compound & space group & theory & result \\
\hline
CsZn2SnP3 & P4_2/mmc & DFT (r2SCAN) & volume of the unit cell 342.0 Å³; number of atoms in the cell 14 \\
CdZnSeS & R3m & DFT (r2SCAN) & unit-cell volume (hexagonal axes) 287.2 Å³; number of formula units Z 3 \\
CsRuRhP2 & I-4m2 & r2SCAN+rVV10 & volume of the conventional unit cell 221.5 Å³; number of formula units Z 2; volume per atom 22.15 Å³ \\
calcium borophosphate & P3_121 & DFT (r2SCAN) & volume of the unit cell (24 atoms) 255.4 Å³ \\
FePb2C6N6 & P-3 & r2SCAN+rVV10 & unit cell volume 231.4 Å³; number of formula units Z 1; volume per atom 15.42 Å³ \\
Tm2Fe2CoPb5 & Ibam & DFT (PBE) & volume of the unit cell (40 atoms) 911.6 Å³ \\
ZnCoTe2 & P-4m2 & r2SCAN+rVV10 & volume of the conventional unit cell (4 atoms) 104.9 Å³; volume per atom 26.21 Å³ \\
KYBe4N4 & P4/mcc & r2SCAN+rVV10 & unit-cell volume (Z = 2) 215.2 Å³ \\
CrSbS3 & Pnma & DFT (r2SCAN) & volume of the conventional unit cell (Z = 4) 417.8 Å³ \\
Sc3Cu2Ga & P4/mmm & DFT (r2SCAN) & volume of the unit cell (Z = 1) 105.3 Å³; volume per atom 17.55 Å³ \\
palladium monosilicide & I4/mmm & DFT (r2SCAN) & cell volume 157.8 Å³; number of formula units Z 4 \\
Ba4Hf3RuO12 & P4/mmm & SevenNet-0 (machine-learned potential) & unit cell volume 290.5 Å³; number of atoms in the cell 20; volume per atom 14.52 Å³ \\